formula, space group, system, functional, remark, result
Li₂Ba₂CeO₅, #12, -, DFT-r2SCAN, -, electron band mass 21.00 m0
D022 VPd₃, -, calculated at 600 K, DFT-r2SCAN, "metallic, and in good metals electrons carry most of the heat; the lattice part leaves out scattering by electrons, so may be too high", κ_lat (a axis) 3.2 W m⁻¹ K⁻¹; lattice thermal conductivity along the b axis 3.2 W m⁻¹ K⁻¹; c-axis lattice thermal conductivity 3.3 W m⁻¹ K⁻¹